Simulation summary

r2SCAN meta-GGA gives Na$_{2}$ScInI$_{4}$Br$_{2}$ (space group No. 2) a mass per unit volume of 3.882 g/cm³, a mean NN distance of 2.882 Å, a cell length a of 7.755 Å, a b lattice parameter of 7.874 Å, a lattice parameter c of 8.054 Å and an average distance from the Na site to its 7 nearest neighbors of 3.273 Å.
HSE06 hybrid DFT predicts that Mg$_{3}$TeSe$_{2}$ (33-1) (space group No. 9) (top layer Mg$_{2}$TeSe$_{2}$, then Mg, from the bulk band edges) has a conduction band minimum below the vacuum level of 3.24 eV.
r2SCAN meta-GGA predicts that Li$_{2}$NbVS$_{4}$ (space group No. 187) has a net spin moment of 0.00 μ_B/atom.
r2SCAN+rVV10 predicts that Pb$_{2}$HgCl$_{6}$ (space group No. 58) has an occupied Cl 3p band center relative to the valence band maximum of -1.97 eV.
r2SCAN+rVV10 with HSE06 band edges gives the B1 KF (100)/tetragonal Pb$_{2}$ZrTiO$_{6}$ (110) [perovskite (100)] interface a VBM of KF relative to Pb$_{2}$ZrTiO$_{6}$ of -4.13 eV.
r2SCAN+rVV10 gives rhombohedral RbK2BiBr6 (space group R3) a computed band gap E$_{g}$ of 4.10 eV.
r2SCAN meta-GGA gives Pb$_{4}$Ti$_{3}$TeO$_{13}$ (space group No. 160) a ΔH$_{f}$ of -2.18 eV/atom.
r2SCAN meta-GGA predicts that Sr$_{2}$Pd$_{4}$AgIn$_{3}$ (space group No. 115) has a real permittivity ε′ at 633 nm of -11 and an imaginary part of the relative permittivity at 633 nm of 8.0.